First-principles data

Compound; Space group; Theory; Result
Ba3Mn2Ge4O14; No. 5; r2SCAN+U; magnetisation 0.28 T
K4PaNp3S8; R-3m; r2SCAN+rVV10; "magnetisation 0.38 T; spin polarisation at Fermi level 100 %"
Na3MnAs2; No. 72; r2SCAN meta-GGA; "magnetisation 0.33 T; spin polarisation at Fermi level 100 %"
CuPtCl5; No. 15; r2SCAN+rVV10; "magnetisation 0.029 T; spin polarisation at Fermi level -72 %"
Sc2HfCo3; No. 123; r2SCAN meta-GGA; "magnetisation 0.16 T; spin polarisation at Fermi level 49 %"
CuNpCl5; No. 15; r2SCAN+rVV10; magnetisation 0.18 T
Ac5Sn2O12; No. 12; r2SCAN meta-GGA; "magnetisation 0.036 T; spin polarisation at Fermi level -96 %"
Pt3GaO8; No. 166; r2SCAN+rVV10; "magnetisation 0.084 T; spin polarisation at Fermi level -99 %"
PaTi6Sn4; R-3m; r2SCAN meta-GGA; "magnetisation 0.23 T; spin polarisation at Fermi level -35 %"
AlTi2O5; No. 63; r2SCAN meta-GGA; "magnetisation 0.13 T; spin polarisation at Fermi level 100 %"
C8H12CuN4O6V2; No. 14; r2SCAN+rVV10; magnetisation 0.036 T
Ga2GeV12S24; No. 44; r2SCAN meta-GGA; magnetisation 0.17 T